Ba₂Ge₃SiO₁₀ in P2₁, no. 4 by HSE06 hybrid DFT → total spin moment 0.00 μB/formula unit
BiCuOSe in P4/nmm, no. 129 by r²SCAN+rVV10 → total spin moment 0.00 μB/formula unit
Cu₂Zr₅Te₁₂ in P-3m1, no. 164 by DFT (PBEsol) → total spin moment 0.00 μB/formula unit
HfIrCu in Imma, no. 74 by r2SCAN meta-GGA → total spin moment 0.00 μB/formula unit
LiNiNpS3 in P21/m by r2SCAN meta-GGA → total spin moment 0.00 μB/formula unit
NaInCl3 in R3 by r²SCAN+rVV10 → total spin moment 0.00 μB/formula unit
Sc₄Co₇Ge₆ in Im-3m, no. 229 by r2SCAN meta-GGA → total spin moment 0.00 μB/formula unit
CuAg5 in P4/mmm by r2SCAN meta-GGA → total spin moment 0.00 μB/formula unit
Rb₄N₂Br₃ in C2/c, no. 15 by r²SCAN+rVV10 → total spin moment 1.00 μB/formula unit
LiCuPO₄ in R-3, no. 148 by DFT (PBEsol) (remark: not the ground state) → total spin moment 0.00 μB/formula unit
PtIn₁₄Ge₆S₂₈ in P-1, no. 2 by r²SCANh → total spin moment 0.00 μB/formula unit
MgCo6As3P in Amm2 by r2SCAN meta-GGA → total spin moment 0.00 μB/formula unit
Sc₅MnCu₄ in P4/mmm, no. 123 by r2SCAN meta-GGA → total spin moment 0.00 μB/formula unit
GdZnSi in P-6m2, no. 187 by r2SCAN meta-GGA → total spin moment 7.39 μB/formula unit
6R-PbI2 in R-3m by r²SCAN+rVV10 → total spin moment 0.00 μB/formula unit
LaLuBiO2 in C2/m by r²SCAN+rVV10 → total spin moment 0.00 μB/formula unit
KBa₂GdS₄ in I-42m, no. 121 by r2SCAN meta-GGA → total spin moment 7.00 μB/formula unit
Ba₂Y₂CuPtO₈ in Pnma, no. 62 by r²SCAN+U (remark: the magnetic order is undecided) → total spin moment 0.00 μB/formula unit
Li2Hg2AlP3 in Imm2 by r2SCAN meta-GGA → total spin moment 0.00 μB/formula unit
CoNi₂O₄ spinel in Fd-3m, no. 227 by DFT (PBEsol) (remark: doubtful) → total spin moment 1.00 μB/formula unit
Tl₃CrO₃ in I-43m, no. 217 by PBE+U → total spin moment 0.00 μB/formula unit
AgZn₂AlTe₄ in I-42m, no. 121 by r2SCAN meta-GGA → total spin moment 0.00 μB/formula unit
Ag₂Mn₂TiSe₆ in P-31m, no. 162 by r2SCAN meta-GGA (remark: another spin order may be lower) → total spin moment 8.00 μB/formula unit
Mn2CoSn in Imm2 by r2SCAN meta-GGA → total spin moment 0.00 μB/formula unit